compound  symmetry  case  theory  remark  result  experimental value
full-Heusler ScPd2Sn  -  +1% uniaxial strain along [001]  DFT (PBEsol)  -  density of states within about 0.2 eV of the Fermi level 0.480 states/eV per atom; mean Fermi velocity 4.933 10⁵ m/s; Drude plasma energy (mean over directions) 4.359 eV; Drude plasma energy (in the basal plane) 4.315 eV; Drude plasma energy (along c) 4.444 eV; resistivity times mean free path, ρλ (mean over directions) 14.15 10⁻¹⁶ Ω m²  -
AgCu9  #83  (101) facet, 12.2 Å film  r²SCAN+D3(BJ)  doubtful  density of states within about 0.2 eV of the Fermi level 0.284 states/eV per atom  -
L12 MnNi3  Pm-3m  +1.6% biaxial strain in the (001) plane  HSE06 hybrid DFT  -  density of states within about 0.2 eV of the Fermi level 0.328 states/eV per atom; spin polarisation near the Fermi level -25.14 %; largest spin moment on one atom 3.962 μB; energy relative to the unstrained cell 2.362 meV/atom; mean in-plane stress, positive in tension 2.169 GPa  unstrained MnNi3 (Pm-3m): ordered moment 3.2 μB (for Mn, ordered alloy)
Ta3NbRu3Co  #38  +3% shear strain between [100] and [001]  AM05  doubtful: the average over energy may be far from the value at the Fermi level itself, and can even change the other way  density of states within about 0.2 eV of the Fermi level 0.887 states/eV per atom  -
Pd5Ag3  #65  +1.6% uniaxial strain along [010]  rMS-RPBEl  -  density of states within about 0.2 eV of the Fermi level 0.797 states/eV per atom; energy relative to the unstrained cell 0.964 meV/atom; uniaxial stress, positive in tension 1.429 GPa  -
In2AuAg  Fm-3m  -  DFT (PBEsol)  -  density of states within about 0.2 eV of the Fermi level 0.400 states/eV per atom; Drude plasma energy (mean over directions) 8.624 eV; resistivity times mean free path, ρλ (mean over directions) 8.082 10⁻¹⁶ Ω m²  -
LaZnAl2Ga  #107  -  r²SCAN-L  -  density of states within about 0.2 eV of the Fermi level 0.297 states/eV per atom  -
Pt4CuAl3  #69  -  r2SCAN meta-GGA  -  density of states within about 0.2 eV of the Fermi level 0.197 states/eV per atom  -
CrB-type NiB  -  +4.5% shear strain between [010] and [100]  r2SCAN meta-GGA  -  density of states within about 0.2 eV of the Fermi level 0.272 states/eV per atom; mean Fermi velocity 4.835 10⁵ m/s; energy relative to the unstrained cell 6.873 meV/atom; shear stress 6.205 GPa  -
Hf4InGa  #12  on the lattice of Ti4InGa  r2SCAN meta-GGA  doubtful: it relaxed to a cell whose proportions differ from the given one's by over 8%  density of states within about 0.2 eV of the Fermi level 0.549 states/eV per atom  -
La4PTe2O  #10  -  DFT (PBEsol)  -  density of states within about 0.2 eV of the Fermi level 0.444 states/eV per atom; shear modulus (Hill average) 39.97 GPa; Young's modulus (Hill average) 101.8 GPa; Poisson's ratio (Hill average) 0.274; longitudinal speed of sound in a polycrystal 4.386 km/s; transverse speed of sound in a polycrystal 2.446 km/s  -
Zr2VC3  #139  on the lattice of Zr2TiC3  HSE06 hybrid DFT  -  density of states within about 0.2 eV of the Fermi level 0.301 states/eV per atom  -